At the r²SCAN level, Ag$_2$BrCl [P$\bar{4}$m2] shows a unit cell volume of 114.3 Å³, a number of formula units Z of 1 and a volume per atom of 28.58 Å³.
According to r²SCAN+SOC, SnGe$_3$ [Cmcm] has a unit cell volume (16 atoms) of 412.2 Å³.
According to rVV10, Sr3CaCl8 [Pm-3m] has a unit cell volume of 330.1 Å³, a number of formula units Z of 1 and a volume per atom of 27.51 Å³.
At the r²SCAN+rVV10 level, Ba$_2$SbO$_2$SBr [P2$_1$/m] shows a unit cell volume (14 atoms) of 359.4 Å³ and a volume per atom of 25.67 Å³.